MgV₂O₅ in Cmcm, Mg/V site exchange, charge: 0 by r2SCAN+U => site-exchange energy for two neighboring atoms 0.80 eV
FeCo6Al5 in Cmmm, Al and Fe on each other's sites, charge: 0 by r2SCAN => site-exchange energy for two neighboring atoms -0.03 eV